At the r²SCAN with HSE06 band edges level, a Ge-on-Zr antisite defect (GeZr) in monoclinic ZrGe$_{2}$O$_{6}$ [C2/c] shows a 0–0 transition energy for hole capture starting from charge state -2 of 4.75 eV, a d$_{FC}$ (hole capture, initial charge state -2) of 1.26 eV, an avg. phonon energy (h⁺ capture at q = -2) of 60 meV, a lower-bound estimate of the Huang–Rhys parameter S for hole trapping in charge state -2 of 21.0, a classical barrier for nonradiative hole capture in charge state -2 of 2.41 eV and a PL band maximum ħω_max for radiative capture of a VBM hole in charge state -2 of 3.49 eV.
According to r²SCAN+rVV10, monoclinic NaInSnCl$_{4}$ [P2$_{1}$/m] has a formation enthalpy of -1.32 eV/atom.
According to r2SCAN meta-GGA, Cu2PdSiS4 [I-42m] has a DOS at the Fermi level of 0.44 per eV per atom.
According to r2SCAN meta-GGA, monoclinic Mg$_{2}$Ni$_{2}$Al$_{3}$ [C2/m] has a calculated band gap of 0.00 eV.
According to r²SCAN+rVV10, trigonal ordered W$_{0.75}$Mo$_{0.25}$Te$_{1.5}$Se$_{0.5}$ [P3m1] has an electron effective mass m* of 0.46 m0.
According to HISS, the (100) surface of Ta4W4Mo3 [C2/m] (14.3 Å film) (remark: doubtful: it includes the strain energy of another functional's geometry) has a surface energy γ of 3.65 J m⁻².
According to r²SCAN+rVV10, Fm-3m HfO2(110) on Pnma YF3(010) has a work of separation of 1.33 J m⁻², a shortest interatomic distance across the interface of 2.04 Å and an interface dipole of -0.671 eV.
At the MS0 level, tetragonal LiCuAl$_{2}$Se$_{4}$ [I$\bar{4}$] shows a formation enthalpy of -0.95 eV/atom.